At the PBEsol level, LiSr2AgO4 (No. 123) (remark: doubtful: two programs disagree under PBEsol) shows a directionally averaged hole effective mass (harmonic mean) of 0.955 m_e. At the r²SCAN level, Sn3PbO8 (No. 6) shows a directionally averaged hole effective mass (harmonic mean) of 1.955 m_e and a mixing enthalpy with respect to Pnma PbO2 and Pnma SnO2 of 11.62 meV per atom. According to r²SCAN, HfTi2C3 (No. 156) (remark: doubtful) has a directionally averaged hole effective mass (harmonic mean) of 0.912 m_e. At the PBEsol level, Sn2Ge2SSe3 (No. 160) (remark: doubtful: the gap is so narrow that the bands may be inverted) shows a directionally averaged hole effective mass (harmonic mean) of 0.346 m_e.